{"formula": "Zn4Cu2Sc3", "sg": "C2/m, no. 12", "xc": "r²SCAN", "unscreened plasma energy of free electrons [eV]": 4.21, "least unscreened plasma energy over polarisations [eV]": 3.29, "lowest plasmon [eV]": 13.55, "plasmonic quality −ε1/ε2 at 633 nm": 0.67, "sunlight absorbed by an opaque piece [%]": 37, "daylight through a 10 nm film [%]": 40}
{"formula": "Ti5Si3B", "sg": "P6_3/mcm, no. 193", "xc": "r²SCAN", "unscreened plasma energy of free electrons [eV]": 3.02, "least unscreened plasma energy over polarisations [eV]": 2.39, "lowest plasmon [eV]": 18.37, "sunlight absorbed by an opaque piece [%]": 47, "daylight through a 10 nm film [%]": 22, "width of hyperbolic range [eV]": 0.00}